Calculated properties

tetragonal Cu₂MgSnTe₄ [I4̄, #82] / r²SCAN + spin-orbit coupling (remark: The undoped crystal's own electrons and holes change the coefficient by 10 μV/K or more up to 10¹⁹ per cm³ at 300 K, up to 10²⁰ at 600 K and up to 10²⁰ at 900 K, and the second set's often at heavier doping and lower temperature too. Those values, of which some even have their sign reversed, hang on the gap, and on giving electrons and holes the same relaxation time. r2SCAN usually makes a gap too narrow. HSE06 gives these bands a gap of 0.54 eV) / Seebeck coefficient α at 300 K without doping: -83 μV/K / Seebeck coefficient α at 600 K without doping: -60 μV/K / Seebeck coefficient α at 900 K without doping: -41 μV/K
monoclinic CaYO₂(O₂) [Cm, #8] / r2SCAN / energy above the convex hull: 104 meV/atom / E_coh per atom: 5.52 eV per atom / density: 3.84 g/cc